Simulation summary

* Bi2Se3 (C2/m): r²SCAN shifted to the HSE06 gap+SOC computed blueshift of the absorption onset from the bandgap 0.08 eV, direct absorption onset at α = 10 μm⁻¹ 1.33 eV, direct absorption coefficient at 589 nm 40 per μm, η_max of an ideal 0.5 μm thick solar cell (direct transitions only) 26.0 %
* C20H16N6O8S2 (P-1): r²SCAN+rVV10 shifted to the HSE06 gap computed blueshift of the absorption onset from the bandgap 0.01 eV, direct absorption onset at α = 10 μm⁻¹ 3.84 eV, direct absorption coefficient at 589 nm 0.00 per μm, η_max of an ideal 0.5 μm thick solar cell (direct transitions only) 12.4 %
* Mn2(PO4)(P2O7) (P-1, No. 2): r²SCAN+U shifted to the HSE06 gap computed blueshift of the absorption onset from the bandgap 0.09 eV, direct absorption onset at α = 10 μm⁻¹ 2.51 eV, direct absorption coefficient at 589 nm 6.8 per μm, η_max of an ideal 0.5 μm thick solar cell (direct transitions only) 23.3 %
* Li3NdHo2Se6 (C2/m): r²SCAN shifted to the HSE06 gap (remark: 4f levels left out) computed blueshift of the absorption onset from the bandgap 1.10 eV, direct absorption onset at α = 10 μm⁻¹ 3.46 eV, direct absorption coefficient at 589 nm 0.00 per μm, η_max of an ideal 0.5 μm thick solar cell (direct transitions only) 1.4 %